First-principles data

K3SmTb2Te6 (space group C2/m)
functional: r²SCAN+rVV10
me*: 0.48 mₑ

Cs2KMoBr6 (space group Fm-3m, No. 225)
functional: r²SCAN+U+rVV10
me*: 1.00 mₑ

Cs3H2I (space group P-3m1, No. 164)
functional: r²SCAN+rVV10
me*: 0.53 mₑ

MgInGaS4 (space group Imma, No. 74)
functional: DFT-r2SCAN
me*: 0.18 mₑ

NaMoSbO5 (space group P21/c, No. 14)
functional: DFT-r2SCAN
me*: 4.80 mₑ

Li2VO2F (space group C2/m, No. 12)
functional: r²SCAN+U
me*: 4.40 mₑ

K(H2)(SH) (space group Pmc21)
functional: r²SCAN+rVV10
me*: 1.50 mₑ

LaIrF6 (space group P-31c, No. 163)
functional: DFT-r2SCAN
me*: 8.90 mₑ

Fr2YCuCl6 (space group Fm-3m, No. 225)
functional: r²SCAN+rVV10
me*: 3.00 mₑ

SrAg2SnSe2S2 (space group C2, No. 5)
functional: r²SCAN+rVV10
me*: 0.28 mₑ

LiAlSe2 (space group I-42d, No. 122), -2.4% axial strain along [100] at fixed cross-section
functional: DFT-r2SCAN
me*: 0.39 mₑ

C22H12Se4 (space group P-1), on the lattice of C22H12S4
functional: r²SCAN+rVV10
me*: 1.67 mₑ